Simulation summary

r²SCAN + spin-orbit coupling gives CoAsS in P213, No. 198 (remark: The undoped crystal's own electrons and holes change the coefficient by 10 μV/K or more up to 10¹⁸ per cm³ at 900 K, and the second set's often at heavier doping and lower temperature too. Those values hang on the gap, and on giving electrons and holes the same relaxation time. r2SCAN usually makes a gap too narrow. HSE06 gives these bands a gap of 1.72 eV) a undoped Seebeck coefficient (600 K) of 568 μV/K and a undoped Seebeck coefficient (900 K) of 271 μV/K.